- Hf$_2$CrN$_4$ (Fd$\bar{3}$m, #227): r2SCAN meta-GGA volume of the conventional unit cell 679.3 Å³, number of formula units Z 8, volume per atom 12.13 Å³
- Tm$_{11}$Sb$_2$Te$_{20}$ (P2/m, #10): r2SCAN meta-GGA unit-cell volume 1124 Å³, number of formula units Z 1, volume per atom 34.06 Å³
- VPt (P4/mmm): r2SCAN meta-GGA unit-cell volume 28.40 Å³, number of formula units Z 1, volume per atom 14.20 Å³
- Ge$_3$STe$_2$ (I4/mmm, #139): MACE-MPA-0 (machine-learned potential) unit-cell volume (Z = 2) 297.7 Å³